Simulation summary

tetragonal Cl$_4$Li$_2$Mn [I$\bar{4}$, #82]
functional: LDA+U
highest spin moment of any atom: 4.543 μB

tetragonal Mg$_2$Pd$_6$Pt [P4$_2$/mnm, #136]
functional: r2SCAN meta-GGA
local magnetic moment on Pt: 0.07 μB

RbTaNb2O8 [C2/c], (100) surface
functional: r²SCAN+rVV10
surface EA (semi-local DFT): -0.27 eV
surface semilocal ionization energy: 3.64 eV

orthorhombic BBr$_6$Tl$_3$ [Cmc2$_1$, #36]
functional: r²SCAN+rVV10
mean atoms-in-molecules (AIM) basin volume for Tl: 33.4 Å3
mean atoms-in-molecules (AIM) basin volume for B: 4.5 Å3
mean atoms-in-molecules (AIM) basin volume for Br: 37.9 Å3

double perovskite IrLuO$_6$Sr$_2$
functional: r2SCAN meta-GGA
Lu 5d electron count per atom (filled states): 1.4
normalized first moment of the occupied Lu 5d projected density of states about E$_F$: -4.13 eV
Lu 4f electron count per atom (filled states): 14
normalized first moment of the occupied Lu 4f projected density of states about E$_F$: -3.01 eV
Ir 5d electron count per atom (filled states): 6.3
normalized first moment of the occupied Ir 5d projected density of states about E$_F$: -4.70 eV

C9H14O2 [P21]
functional: HSE06 hybrid DFT
calculated E$_g$: 5.25 eV

tetragonal Ag$_2$GeMgS$_4$ [I$\bar{4}$, #82], holes
functional: r²SCAN with spin–orbit coupling
thermopower S with 1e+18 carriers/cm³ at room temperature: 726 uV/K
thermopower S with 1e+19 carriers/cm³ at room temperature: 528 uV/K
thermopower S with 1e+20 carriers/cm³ at room temperature: 334 uV/K
thermopower S with 1e+21 carriers/cm³ at room temperature: 152 uV/K

orthorhombic Cd$_3$MnTe$_4$ [Pmm2, #25]
functional: r²SCAN+rVV10
magnetization M: 0.00 μB per atom

orthorhombic Al$_{10}$LaRu$_2$ [Cmcm, #63]
functional: r2SCAN meta-GGA
CIE L*: 81
CIELAB a*: 0.00
yellowness (b*): 1
CIELAB chroma C*: 1

monoclinic BaO$_8$P$_2$Th [C2, #5]
functional: r²SCAN shifted to the HSE06 gap
refractive index nearly perpendicular to (100) at a wavelength of 589 nm: 1.68
RI at 589 nm (along b): 1.72
refractive index n for 589 nm light polarised at 5° to the c axis: 1.73

rhombohedral manganous oxide (MnO) [R$\bar{3}$m, #166]
functional: HSE06 hybrid DFT
magnetization M: 0.00 μB per atom

Dy3Ni6Ga2 [Im-3m]
functional: r2SCAN meta-GGA
shear modulus: 57.3 GPa
Young's modulus: 147 GPa
Poisson's coefficient ν: 0.28
calculated density: 9.49 g/cm³
bulk modulus (K): 112 GPa
A^U: 0.32